{"compound": "chalcopyrite SnMgSb₂", "system": "at 300 K", "method": "r²SCAN+rVV10", "3rd-order/2nd-order force ratio in percent for thermal displacements with classical statistics": 20, "100 × τ_4ph⁻¹/τ_total⁻¹ for heat-carrying modes": 20, "wave-like tunneling share of κL in percent": 1}
{"compound": "purple plague (AuAl2)", "space_group": "Fm-3m", "system": "at 600 K", "method": "DFT (r2SCAN)", "3rd-order/2nd-order force ratio in percent for thermal displacements with classical statistics": 28, "100 × τ_4ph⁻¹/τ_total⁻¹ for heat-carrying modes": 26, "wave-like tunneling share of κL in percent": 2}
{"compound": "hafnium zirconium platinum antimonide HfZr₂Pt₄Sb₄", "space_group": "I4̄2m", "system": "at 300 K", "method": "DFT (r2SCAN)", "3rd-order/2nd-order force ratio in percent for thermal displacements with classical statistics": 14, "100 × τ_4ph⁻¹/τ_total⁻¹ for heat-carrying modes": 3, "wave-like tunneling share of κL in percent": 1}
{"compound": "AlLiSi₂O₆", "space_group": "C2/c", "system": "at 300 K", "method": "DFT (r2SCAN)", "3rd-order/2nd-order force ratio in percent for thermal displacements with classical statistics": 12, "wave-like tunneling share of κL in percent": 19}
{"compound": "L-Mg₂NF", "system": "at 600 K", "method": "DFT (r2SCAN)", "3rd-order/2nd-order force ratio in percent for thermal displacements with classical statistics": 20, "100 × τ_4ph⁻¹/τ_total⁻¹ for heat-carrying modes": 24, "wave-like tunneling share of κL in percent": 11}
{"compound": "inverse spinel Co₂CuO₄", "space_group": "Imma", "system": "at 600 K", "method": "r²SCAN+U", "3rd-order/2nd-order force ratio in percent for thermal displacements with classical statistics": 22, "100 × τ_4ph⁻¹/τ_total⁻¹ for heat-carrying modes": 7, "wave-like tunneling share of κL in percent": 3}
{"compound": "SnBaTeO₆", "space_group": "P3̄1c", "system": "at 300 K", "method": "DFT (r2SCAN)", "3rd-order/2nd-order force ratio in percent for thermal displacements with classical statistics": 13, "100 × τ_4ph⁻¹/τ_total⁻¹ for heat-carrying modes": 7, "wave-like tunneling share of κL in percent": 4}
{"compound": "ZnCaPF", "space_group": "P4/nmm", "system": "at 300 K", "method": "DFT (r2SCAN)", "3rd-order/2nd-order force ratio in percent for thermal displacements with classical statistics": 21, "100 × τ_4ph⁻¹/τ_total⁻¹ for heat-carrying modes": 9, "wave-like tunneling share of κL in percent": 5}
{"compound": "NaGe2VO6", "space_group": "C2/c", "system": "at 300 K", "method": "r²SCAN+U", "3rd-order/2nd-order force ratio in percent for thermal displacements with classical statistics": 16, "100 × τ_4ph⁻¹/τ_total⁻¹ for heat-carrying modes": 11, "wave-like tunneling share of κL in percent": 12}
{"compound": "GaNa₃B₄O₉", "space_group": "P2₁/m", "system": "at 600 K", "method": "DFT (r2SCAN)", "3rd-order/2nd-order force ratio in percent for thermal displacements with classical statistics": 18, "100 × τ_4ph⁻¹/τ_total⁻¹ for heat-carrying modes": 17, "wave-like tunneling share of κL in percent": 31}
{"compound": "gallium aluminum antimonide Ga₂AlSb₃", "space_group": "I4̄m2", "system": "at 600 K", "method": "r²SCAN+rVV10", "3rd-order/2nd-order force ratio in percent for thermal displacements with classical statistics": 24, "100 × τ_4ph⁻¹/τ_total⁻¹ for heat-carrying modes": 34, "wave-like tunneling share of κL in percent": 1}
{"compound": "Zn₃B₇O₁₃F", "space_group": "R3c", "system": "at 600 K", "method": "DFT (r2SCAN)", "3rd-order/2nd-order force ratio in percent for thermal displacements with classical statistics": 16, "100 × τ_4ph⁻¹/τ_total⁻¹ for heat-carrying modes": 10, "wave-like tunneling share of κL in percent": 33}
{"compound": "EuNaAsS₄", "space_group": "Ama2", "system": "at 300 K", "method": "DFT (r2SCAN)", "3rd-order/2nd-order force ratio in percent for thermal displacements with classical statistics": 20, "100 × τ_4ph⁻¹/τ_total⁻¹ for heat-carrying modes": 22, "wave-like tunneling share of κL in percent": 23}
{"compound": "FeCr2O4", "space_group": "I41/amd", "system": "at 300 K", "method": "r²SCAN+U", "3rd-order/2nd-order force ratio in percent for thermal displacements with classical statistics": 15, "100 × τ_4ph⁻¹/τ_total⁻¹ for heat-carrying modes": 9, "wave-like tunneling share of κL in percent": 3}
{"compound": "zinc manganese oxide ZnMn₂O₄", "space_group": "I4₁/amd", "system": "at 300 K", "method": "r²SCAN+U", "3rd-order/2nd-order force ratio in percent for thermal displacements with classical statistics": 16, "100 × τ_4ph⁻¹/τ_total⁻¹ for heat-carrying modes": 5, "wave-like tunneling share of κL in percent": 3}
{"compound": "calcium gallium oxide Ca₃Ga₄O₉", "space_group": "Cmm2", "system": "at 600 K", "method": "DFT (r2SCAN)", "3rd-order/2nd-order force ratio in percent for thermal displacements with classical statistics": 24, "100 × τ_4ph⁻¹/τ_total⁻¹ for heat-carrying modes": 28, "wave-like tunneling share of κL in percent": 60}
{"compound": "lithium zinc tungsten oxide Li₂ZnW₂O₈", "space_group": "P1̄", "system": "at 300 K", "method": "DFT (r2SCAN)", "3rd-order/2nd-order force ratio in percent for thermal displacements with classical statistics": 15, "100 × τ_4ph⁻¹/τ_total⁻¹ for heat-carrying modes": 12, "wave-like tunneling share of κL in percent": 13}
{"compound": "potassium hafnium oxide K₄Hf₅O₁₂", "space_group": "P3̄m1", "system": "at 300 K", "method": "DFT (r2SCAN)", "3rd-order/2nd-order force ratio in percent for thermal displacements with classical statistics": 14, "100 × τ_4ph⁻¹/τ_total⁻¹ for heat-carrying modes": 7, "wave-like tunneling share of κL in percent": 13}
{"compound": "Sr₆Te₃SeS₂", "space_group": "C2/m", "system": "at 600 K", "method": "r²SCAN+rVV10", "3rd-order/2nd-order force ratio in percent for thermal displacements with classical statistics": 26, "100 × τ_4ph⁻¹/τ_total⁻¹ for heat-carrying modes": 13, "wave-like tunneling share of κL in percent": 12}
{"compound": "Mg2(SeO3)F2", "space_group": "Pnma", "system": "at 600 K", "method": "DFT (r2SCAN)", "3rd-order/2nd-order force ratio in percent for thermal displacements with classical statistics": 21, "100 × τ_4ph⁻¹/τ_total⁻¹ for heat-carrying modes": 8, "wave-like tunneling share of κL in percent": 23}
{"compound": "barium cobalt ruthenium oxide Ba₃Co₂RuO₉", "space_group": "Cm", "system": "at 600 K", "method": "r²SCAN+U", "3rd-order/2nd-order force ratio in percent for thermal displacements with classical statistics": 23, "100 × τ_4ph⁻¹/τ_total⁻¹ for heat-carrying modes": 11, "wave-like tunneling share of κL in percent": 23}
{"compound": "IrNiTeO₆", "space_group": "P3̄1c", "system": "at 600 K", "method": "r²SCAN+U", "3rd-order/2nd-order force ratio in percent for thermal displacements with classical statistics": 18, "100 × τ_4ph⁻¹/τ_total⁻¹ for heat-carrying modes": 6, "wave-like tunneling share of κL in percent": 8}
{"compound": "CaY2Te4", "space_group": "P2/m", "system": "at 300 K", "method": "r²SCAN+rVV10", "3rd-order/2nd-order force ratio in percent for thermal displacements with classical statistics": 19, "100 × τ_4ph⁻¹/τ_total⁻¹ for heat-carrying modes": 7, "wave-like tunneling share of κL in percent": 2}
{"compound": "MnSe₂O₆", "space_group": "P2₁/c", "system": "at 300 K", "method": "r²SCAN+U", "3rd-order/2nd-order force ratio in percent for thermal displacements with classical statistics": 14, "100 × τ_4ph⁻¹/τ_total⁻¹ for heat-carrying modes": 6, "wave-like tunneling share of κL in percent": 2}